| formula | symmetry | case | functional | result |
|---|---|---|---|---|
| In2SeS | - | sheet, two layers, parallel, S over a hollow | DFT-LDA | calculated smallest direct gap 1.237 eV |
| Heusler FeCo2Ga | - | Zn_Co defect, Zn doping level: 25% | PBEsol+DMFT | largest persistent d-electron local moment in the paramagnet 2.369 Bohr magnetons; max. instantaneous d moment 2.611 Bohr magnetons |
| ordered W0.5Mo0.5Te2 | Cmm2 | - | r²SCAN and r²SCAN+rVV10 | highest polar longitudinal optical phonon frequency 285 1/cm |
| LaNbSi3 | P63/mmc | - | r²SCAN | ρ_calc 5.367 g/cm3; average nearest-neighbor distance ⟨dNN⟩ 2.601 Å; cell length a 6.222 Å; lattice parameter c 5.833 Å; mean distance d_avg of the 8 nearest atoms from the Nb site 2.710 Å |
| Ni4TiGeO8 | F-43m | - | r²SCAN+U and HSE06 | highest longitudinal piezoelectric constant e 0.03 C/m2; max. longitudinal piezo coefficient d 0.2 pC/N; max. shear d coefficient 0.3 pC/N; magnitude of dh 0.0 pC/N; maximum g33 over all directions 1.9 mV m/N; largest electromechanical coupling k_t² 0.0 % |
| Cu2CdZrTe4 | Aem2 | - | HSE | V/N 30.9 Å³/atom |
| copper (100) (Fm-3m)/vanadium nitride (100) (Fm-3m) stack | - | - | r²SCAN+rVV10 | work of separation W_sep 1.86 J m⁻²; closest atomic contact across the interface 2.07 Å; contact potential difference Φ(Cu) − Φ(VN) 0.896 eV |
| AgCu3Au3In | P-6m2 | - | WC | density of states within about 0.2 eV of the Fermi energy 0.233 states/eV per atom |